DFT results

derived from Eliashberg theory (on r2SCAN's linear response, with PBEsol's spin-orbit correction) run on La5InTe4 (space group #87), spin-orbit: if heavy finished: thermodynamic critical field at 0 K = 0 mT